ordered GaP0.4As0.4Sb0.2 (space group I-4m2, tetragonal) | PET-OMat-S (machine-learned potential) | unit cell volume (20 atoms): 474.7 Å³
Ba5Al5Sn (space group P-6m2, hexagonal) | DFT-r2SCAN | unit cell volume (Z = 1): 358.4 Å³
MoSn2 (space group P6222, hexagonal) | DFT-r2SCAN | unit cell volume (Z = 6): 374.8 Å³ | volume per atom: 20.82 Å³
3C-silver | EAM (force field) | unit cell volume (4 atoms): 68.41 Å³
MnP-type iridium monosilicide | DFT-PBEsol | unit cell volume (Z = 4): 111.9 Å³ | volume per atom: 13.99 Å³
A15 niobium-germanium | WC | unit cell volume: 133.3 Å³ | number of atoms in the cell: 8
ordered Hf0.25Ti0.75O2 (space group C222, orthorhombic) | GFN1-xTB (tight binding) | unit cell volume: 257.8 Å³ | number of atoms in the cell: 24
NaEu2O3 (space group Immm, orthorhombic) | DFT-r2SCAN | unit cell volume: 181.8 Å³ | number of formula units Z: 2